Simulation summary

r2SCAN+D4 gives B<sub>2</sub>AsN [P-4m2] an average volume per atom of 9.5 Å³ per atom.

r2SCAN+rVV10 gives CrVS<sub>4</sub> [P-6m2] a d<sub>NN</sub>(Cr–S) of 2.32 Å and a d<sub>NN</sub>(V–S) of 2.35 Å.

r²SCAN gives ScV<sub>4</sub>Si<sub>3</sub> [Amm2] (remark: metallic, and in good metals electrons carry most of the heat) a bulk modulus divided by modulus of rigidity of 1.34, a longitudinal sound velocity of 7.42 km s⁻¹, a transverse sound velocity of 4.53 km s⁻¹, an average speed of sound of 5.01 km s⁻¹, a Debye temperature θ<sub>D</sub> of 614 K and a minimal lattice thermal conductivity (k<sub>min</sub>) of 1.6 W/(m·K).

r2SCAN+rVV10 shifted to the HSE06 gap predicts that InAl4Te7 [Pmn21] has a n (E ∥ a, λ = 589 nm) of 2.54, a refractive index along the b axis at 589 nm of 2.60 and a n (E ∥ c, λ = 589 nm) of 2.81.